[r²SCAN] Ti5VSb2 [P-4m2]: ρλ product along the least favorable axis = 17.7 ×10⁻¹⁶ Ω m²
[PBE+U] spinel WAg2O4: E_form = -1.3 eV per atom; vs observed: WAg2O4 (phase not stated): formation enthalpy = -965.71 kJ/mol
[r²SCAN] Ca2Ge2Si [C2/m]: electronic density of states at the Fermi level N(E_F) = 0.22 per eV per atom
[r2SCAN + SOC] Tl3ICl2 [Immm]: r²SCAN energy gap with spin-orbit interaction = 1.95 eV
[r2SCAN+rVV10 with HSE06 band edges] InBa3Se4Br [I4/mcm], Sn replacing In (Sn_In), defect formation energy minimized over growth conditions: defect formation energy at mid-gap = 0.33 eV
[r²SCAN] Mn2FeC6N6 [P-31m]: bulk modulus K = 72 GPa
[r²SCAN] OsCuF7 [Imma]: splitting between the top valence band and the next same-spin band = 0.00 eV
[r²SCAN] Pt2CeSi2 [P4/nmm]: plasma energy ħω_p = 3.48 eV, Fermi velocity v_F (rms) = 3.74 ×10⁵ m/s, ρ_0λ product = 17.2 ×10⁻¹⁶ Ω m², minimum plasma frequency = 2.42 eV, max. plasma freq. = 3.90 eV, figure of merit ρλ along the optimal transport axis = 14.4 ×10⁻¹⁶ Ω m²
[r²SCAN] Mg5Au6Ga [Immm]: Au 5d projected DOS at the Fermi level (states/eV per Au atom) = 0.051, Ga 4s projected DOS at the Fermi level (states/eV per Ga atom) = 0.090, Ga 4p projected DOS at the Fermi level (states/eV per Ga atom) = 0.41
[r²SCAN] IrB [P-6m2]: N(E_F) with SOC = 0.41 per eV per atom, atomisation energy per atom including spin-orbit effects = 6.48 eV per atom
[r2SCAN+rVV10] C15H10KNO5 [P21]: electron effective mass m* (in-plane) = 5.4 m_e, electron DOS effective mass = 6.8 m_e, effective density of states in the conduction band at 300 K = 4.5e+20 cm^-3, gap to the next-higher conduction band = 0.30 eV, hole effective mass = 6.8 m_e, hole effective mass parallel to the layers = 5.2 m_e
[WC] CuYSTe [P21/c], sheared by +1.5% between the [010] and [100] axes: theoretical lowest direct band-gap energy E_dir = 0.511 eV